First-principles data

formula; space group; case; experimental value; method; remark; result
Ga3PtLa2; #44; -; -; TM; -; density of electronic states g(E) within roughly 0.2 eV on either side of the Fermi level 0.749 states/eV per atom
YPS4; I41/acd; Cr on Y's site, site 8a at 0 0.25 0.38; -; hybrid DFT (HSE06); further charges may be stable; "(0/1-) thermodynamic transition level above the valence band edge 1.39 eV; (0/1-) thermodynamic transition level below the conduction band edge 1.81 eV; (1-/3-) thermodynamic transition level above the valence band edge 3.17 eV; (1-/3-) thermodynamic transition level below the conduction band edge 0.04 eV"
Pt4PdTa; #12; -; -; DFT (r2SCAN); -; "Ta 5d contribution to N(EF) in states per eV per Ta atom 0.45; Pd 4d contribution to N(EF) in states per eV per Pd atom 0.56; Pt 5d contribution to N(EF) in states per eV per Pt atom 0.46"
Zr2N2S(0001) [P63/mmc] on a TaVO5(010) [Pnma] substrate; -; -; -; r²SCAN+rVV10 with HSE06 band edges; -; "valence band lineup (Zr2N2S measured from TaVO5) 2.83 eV; conduction band lineup (Zr2N2S measured from TaVO5) 0.76 eV"
CrPdLaO6; #163; -; -; r²SCAN with spin–orbit coupling; -; spin magnetization 0.10 T
Ba2Sr2SnGeS8; Pm; -; -; hybrid DFT (HSE06); -; atomic volume 27.9 Å³ per atom
Ti2PbSrO6; #38; -; Pb0.5Sr0.5TiO3 (alloy): optical gap 3.55 eV (film); hybrid DFT (HSE06); -; "calculated Eg^dir 3.01 eV; calculated SOC-corrected band gap 2.99 eV; calculated minimum vertical band gap in the presence of SOC 2.99 eV"
Zn3InAlS6; R3m; -; -; B1WC; -; calculated lowest direct bandgap 0.790 eV